| compound | space group | theory | conventional cell volume (Z = 4) [Å³] |
|---|---|---|---|
| half-Heusler MgPdSb | F-43m, no. 216 | r2SCAN-L | 251.5 |